Nb replacing Mo (NbMo) in MoAl2O6 (space group #136) was studied in r2SCAN with HSE06 band edges (remark: further charges may be stable), where its N_unpaired (q = 0) equals 1 and its N_unpaired (q = -1) equals 0.00.

Within r2SCAN with HSE06 band edges, vanadium replacing Mg in BiMg2O6P (space group #62) (site 4c at 0.41 0.25 0.8) is found to have a N_unpaired (q = +3) of 0.00, a N_unpaired (q = +2) of 1, a N_unpaired (q = +1) of 2 and a N_unpaired (q = 0) of 3.

A Ga vacancy defect (VGa) in GaAgSiS4 (space group #82) was studied in r2SCAN with HSE06 band edges (remark: further charges may be stable), where its N_unpaired (q = +1) equals 0.00, its N_unpaired (q = -1) equals 0.00, its N_unpaired (q = -2) equals 1 and its N_unpaired (q = -3) equals 0.00.

Se vacancy in Cu2CdSiTe2Se2 (space group Fmm2) was studied in r2SCAN+rVV10 with HSE06 band edges, where its N_unpaired (q = 0) equals 0.00, its N_unpaired (q = -1) equals 1 and its N_unpaired (q = -2) equals 0.00.

Within r2SCAN+rVV10 with HSE06 band edges, a F vacancy defect (Va_F) in vanadium oxytrifluoride (space group #14) (site 4e at 0.41 0.61 0.81) (remark: further charges may be stable) is found to have a N_unpaired (q = +1) of 0.00, a N_unpaired (q = 0) of 1 and a N_unpaired (q = -1) of 0.00.

Sr vacancy in Sr4Se3S (space group R-3m) (site 6c at 0 0 0.13) was studied in r2SCAN+rVV10 with HSE06 band edges, where its N_unpaired (q = -1) equals 1 and its N_unpaired (q = -2) equals 0.00.

Within r2SCAN+rVV10 with HSE06 band edges, a Se vacancy defect (VSe) in yttrium(III) selenide (space group #70) (site 16e at 0.37 0.12 0.12) (remark: further charges may be stable) is found to have a N_unpaired (q = +2) of 0.00 and a N_unpaired (q = +1) of 1.

A native Cd interstitial (Cd_i) in SnCdF6 (space group #148) was studied in r2SCAN with HSE06 band edges (remark: further charges may be stable), where its N_unpaired (q = +2) equals 0.00 and its N_unpaired (q = +1) equals 1.

P replacing Si (PSi) in ordered SiSe0.5S1.5 (space group #8) was studied in r2SCAN+rVV10 with HSE06 band edges, where its N_unpaired (q = +1) equals 0.00, its N_unpaired (q = 0) equals 1 and its N_unpaired (q = -1) equals 0.00.

Within r2SCAN with HSE06 band edges, N replacing S (NS) in marcasite iron disulfide is found to have a N_unpaired (q = 0) of 1 and a N_unpaired (q = -1) of 0.00.

An interstitial Ag atom (Ag_i) in anatase (titanium dioxide) was studied in r2SCAN with HSE06 band edges (remark: further charges may be stable), where its N_unpaired (q = +3) equals 0.00, its N_unpaired (q = +2) equals 1 and its N_unpaired (q = +1) equals 0.00.

Within r2SCAN with HSE06 band edges, Co replacing Cu (CoCu) in ordered CuInSe1.5S0.5 (space group #5) (remark: further charges may be stable) is found to have a N_unpaired (q = +1) of 3.

Ge replacing P (GeP) in CuBaSi2P3 (space group #11) (site 4f at 0.38 0.55 0.25) was studied in r2SCAN with HSE06 band edges (remark: further charges may be stable), where its N_unpaired (q = 0) equals 1 and its N_unpaired (q = -1) equals 0.00.

Within r2SCAN with HSE06 band edges, Nb replacing Zr (NbZr) in orthorhombic-I zirconia is found to have a N_unpaired (q = +1) of 0.00, a N_unpaired (q = 0) of 1 and a N_unpaired (q = -1) of 2.

P replacing S (PS) in DyRbS2 (space group #166) was studied in r2SCAN+rVV10 with HSE06 band edges, where its N_unpaired (q = +3) equals 0.00, its N_unpaired (q = +2) equals 1, its N_unpaired (q = 0) equals 1 and its N_unpaired (q = -1) equals 0.00.

Within r2SCAN+rVV10 with HSE06 band edges, interstitial Mg in 2H-MoS2 (space group P63/mmc) (remark: further charges may be stable) is found to have a N_unpaired (q = +2) of 0.00, a N_unpaired (q = +1) of 1 and a N_unpaired (q = 0) of 0.00.

Li replacing Sr (LiSr) in Ca2SrO3 (space group #164) was studied in r2SCAN with HSE06 band edges (remark: further charges may be stable), where its N_unpaired (q = 0) equals 1 and its N_unpaired (q = -1) equals 0.00.

Within r2SCAN with HSE06 band edges, a Zr vacancy defect (VZr) in zircon (ZrSiO4) is found to have a N_unpaired (q = -2) of 0.00, a N_unpaired (q = -3) of 1 and a N_unpaired (q = -4) of 0.00.

An In antisite on the Ba site (InBa) in GaInBa2O5 (space group #74) was studied in r2SCAN with HSE06 band edges, where its N_unpaired (q = +1) equals 0.00, its N_unpaired (q = 0) equals 1 and its N_unpaired (q = -1) equals 0.00.

Within r2SCAN with HSE06 band edges, Li replacing Mg (LiMg) in olivine-type magnesium thioaluminate is found to have a N_unpaired (q = +1) of 0.00, a N_unpaired (q = 0) of 1 and a N_unpaired (q = -1) of 0.00.

Within r2SCAN with HSE06 band edges, interstitial K in K2TiO3 (space group Cmcm) (remark: further charges may be stable) is found to have a N_unpaired (q = +1) of 0.00 and a N_unpaired (q = 0) of 1.

Within r2SCAN with HSE06 band edges, a native O interstitial (O_i) in ZrSi2O6 (space group #15) is found to have a N_unpaired (q = +1) of 1, a N_unpaired (q = 0) of 0.00, a N_unpaired (q = -1) of 1 and a N_unpaired (q = -2) of 0.00.

A Ga vacancy defect (VGa) in GaAg2BS4 (space group #82) was studied in r2SCAN with HSE06 band edges, where its N_unpaired (q = +1) equals 0.00, its N_unpaired (q = 0) equals 1, its N_unpaired (q = -1) equals 0.00 and its N_unpaired (q = -3) equals 0.00.

Within r2SCAN+rVV10 with HSE06 band edges, Si replacing Al (SiAl) in Al2K3As3 (space group #11) is found to have a N_unpaired (q = +1) of 0.00, a N_unpaired (q = 0) of 1 and a N_unpaired (q = -1) of 0.00.

Within r2SCAN with HSE06 band edges, N on O's site in Bi2Si3O9 (space group P63/m) (site 12i at 0.08 0.66 0.61) is found to have a N_unpaired (q = +1) of 2, a N_unpaired (q = 0) of 1 and a N_unpaired (q = -1) of 0.00.

A Na vacancy defect (VNa) in PtNa2H6 (space group #225) was studied in r2SCAN with HSE06 band edges (remark: further charges may be stable), where its N_unpaired (q = +1) equals 0.00, its N_unpaired (q = 0) equals 1 and its N_unpaired (q = -1) equals 0.00.

A Cu antisite on the Ti site (CuTi) in TiCuNaS3 (space group #62) was studied in r2SCAN with HSE06 band edges, where its N_unpaired (q = +1) equals 0.00, its N_unpaired (q = 0) equals 1 and its N_unpaired (q = -2) equals 1.

Within r2SCAN with HSE06 band edges, a Ca vacancy defect (VCa) in scheelite-type ZnCaF4 is found to have a N_unpaired (q = +1) of 1, a N_unpaired (q = 0) of 0.00 and a N_unpaired (q = -2) of 0.00.

Within r2SCAN with HSE06 band edges, a native O interstitial (O_i) in zinc metavanadate (space group #60) (remark: further charges may be stable) is found to have a N_unpaired (q = +4) of 0.00, a N_unpaired (q = +2) of 0.00, a N_unpaired (q = +1) of 1 and a N_unpaired (q = 0) of 0.00.

Cl replacing Se (ClSe) in ScAgP2Se6 (space group #163) was studied in r2SCAN+rVV10 with HSE06 band edges, where its N_unpaired (q = +1) equals 0.00, its N_unpaired (q = 0) equals 1 and its N_unpaired (q = -1) equals 0.00.

Within r2SCAN with HSE06 band edges, Cr replacing Ge (CrGe) in HgAg2GeS4 (space group #121) is found to have a N_unpaired (q = +1) of 1 and a N_unpaired (q = 0) of 2.

A native O interstitial (O_i) in barium zincate (space group #152) was studied in r2SCAN with HSE06 band edges, where its N_unpaired (q = 0) equals 0.00, its N_unpaired (q = -1) equals 1 and its N_unpaired (q = -2) equals 0.00.